ZrYF6 (Fm-3m, No. 225) (uniaxial [110] strain of +1%) was studied in r2SCAN meta-GGA, where its lowest optical phonon at the zone centre (negative if imaginary) equals 49.85 cm⁻¹.
Within PET-MAD-S 1.6 (machine-learned potential), Hg2Cd2KAs3 (R-3m, No. 166) is found to have a volume of 27.1 Å³ per atom.
N at the O position in Cu2SrO2 (I41/amd, No. 141) was studied in r2SCAN with HSE06 band edges (remark: further charges may be stable), where its transition level above valence band (0/-1) equals 1.41 eV and its transition level below conduction band (0/-1) equals 1.78 eV.
Within optB88-vdW, ZnPt2Sc3 (P4/mmm, No. 123) is found to have a formation energy of -1.03 eV per atom.
Within r2SCAN meta-GGA, Sr2AuZnSn2 (P-6m2) is found to have a unscreened plasma energy of free electrons of 3.45 eV, a least unscreened plasma energy over polarisations of 1.07 eV, a lowest plasmon of 11.01 eV, a sunlight absorbed by an opaque piece of 50 %, a daylight through a 10 nm film of 29 % and a width of hyperbolic range of 0.35 eV.
Within r2SCAN meta-GGA, Zr6RhPt (I4/mmm) (remark: metallic, and in good metals electrons carry most of the heat) is found to have a bulk over shear modulus of 2.38, a longitudinal sound speed of 4.73 km/s, a transverse sound speed of 2.45 km/s, a mean sound speed of 2.75 km/s, a Debye temperature of 299 K and a minimum lattice thermal conductivity of 0.72 W/(m K).
Fe10LuGe2 (Immm, No. 71) was studied in r2SCAN meta-GGA, where its net magnetic moment equals 1.93 μB per atom.
Within r2SCAN+rVV10, ordered K1.5Na0.5NpTe3 (C2/m, No. 12) is found to have a net magnetic moment of 0.00 μB per atom.
Cr5CsSe8 (C2/m, No. 12) was studied in r2SCAN meta-GGA, where its electrons per atom (filled shells, Cs 5p) equals 6.0, its band centre from the valence band top (filled shells, Cs 5p) equals -8.81 eV, its electrons per atom (filled shells, Cr 3d) equals 4.7, its band centre from the valence band top (filled shells, Cr 3d) equals -2.30 eV, its electrons per atom (filled shells, Se 4p) equals 4.7 and its band centre from the valence band top (filled shells, Se 4p) equals -2.95 eV.
Within r2SCAN meta-GGA, the In 3d core level of luzonite-type InGa3P4 (P-43m) (reference: indium, in space group 139) is found to have a binding energy from the valence band top of 443.70 eV, a binding energy shift of -0.20 eV, an initial state part of the shift of -0.79 eV and a screening part of the shift of 0.59 eV.
Within r2SCAN meta-GGA, interstitial O in bixbyite In2O3 (Ia-3) is found to have a transition level above valence band (+2/+1) of -0.27 eV, a transition level above valence band (+1/0) of 0.32 eV and a transition level above valence band (0/-2) of 1.65 eV.
InCrSbO6 (P42nm) (at 300 K) was studied in r2SCAN+U, where its frequency below which heat is carried in 100 nm grains (50%) equals 100 cm-1 and its frequency below which heat is carried in 100 nm grains (90%) equals 221 cm-1.
Within DFT-LDA, VCd3 (Pm-3m) (remark: not the ground state; doubtful: the cells may be in different spin or electronic states, so their differences needn't come from the stated change) is found to have a net magnetic moment of 0.35 μB per atom.
Within r2SCAN meta-GGA, Fe2Sc2C3 (C2/m, No. 12) (remark: metallic, and in good metals electrons carry most of the heat) is found to have a bulk over shear modulus of 1.57, a longitudinal sound speed of 7.49 km/s, a transverse sound speed of 4.40 km/s, a mean sound speed of 4.88 km/s, a Debye temperature of 644 K and a minimum lattice thermal conductivity of 1.8 W/(m K).
Cs5H3F2 (C2/m, No. 12) was studied in r2SCAN meta-GGA, where its lattice constant a equals 14.52 Å, its lattice constant b equals 4.381 Å, its lattice constant c equals 10.78 Å, its density equals 3.931 g/cm³, its mean distance to the nearest neighbour equals 3.060 Å and its β of the conventional cell equals 119.6 °.
Within r2SCAN+rVV10, Sn-119 Mossbauer data on SnHgAg2S4 (Pmn21, No. 31) is found to have an isomer shift against CaSnO3 or SnO2 (Sn) of 1.42 mm/s, a quadrupole splitting (Sn) of -0.11 mm/s, a field gradient Vzz (Sn) of 1.24 ×10²¹ V/m² and a field gradient's asymmetry (Sn) of 0.43.